DFT results

Formula	Symmetry	Functional	DOS at E_F [per eV per atom]
MnP-type PdGe	-	r2SCAN meta-GGA	0.26
Ca₂PtScO₆	P2₁/c, No. 14	r2SCAN meta-GGA	0.43
CoMnPtO₆	P-31c, No. 163	r²SCAN+U	0.36
Ti5P3O	P63/mcm	r2SCAN meta-GGA	0.41
Mg2ZnAl2	P4/mbm	r2SCAN meta-GGA	0.30
Mg₄In₄Ga	I4/mmm, No. 139	r2SCAN meta-GGA	0.36
Y₃Au₅	P-62m, No. 189	r2SCAN meta-GGA	0.48
ScNiRuIn	Pmmm, No. 47	r2SCAN meta-GGA	0.19
MgHfZn3	Cmcm	r2SCAN meta-GGA	0.47
NiPdNbTe₃	P2₁/m, No. 11	r²SCAN+rVV10	0.44
BaAu₂As₂	C2/m, No. 12	r2SCAN meta-GGA	0.41
Zr₄RhPd	P4/mcc, No. 124	r2SCAN meta-GGA	1.20
Sc3SiN2	P63/mmc	r2SCAN meta-GGA	0.18
Y₂Ni₂Ir₅	R-3m, No. 166	r2SCAN meta-GGA	0.87
Sc₄Rh₂PdCu	R-3m, No. 166	r2SCAN meta-GGA	0.55
Fe₂TaS₃	P2₁/m, No. 11	r²SCAN+rVV10	0.22
Sr₆Bi₂ON	Fm-3m, No. 225	r²SCAN+rVV10	0.23
Sn4BiSbTe2	P2/m	r²SCAN+rVV10	0.58
K₂Zn₃SnAs₄	Cm, No. 8	r²SCAN+rVV10	0.012
Zr₂NbRu₅Si₂	P4/mbm, No. 127	r2SCAN meta-GGA	0.46
Ba₃YPt₂O₉	P-3m1, No. 164	r2SCAN meta-GGA	0.56
Ba₄SrNb₃O₁₂	Im-3m, No. 229	r2SCAN meta-GGA	0.26
Ba₂Pt₆InAl	R-3m, No. 166	r2SCAN meta-GGA	0.19
CoAl₁₂	Im-3, No. 204	r2SCAN meta-GGA	0.40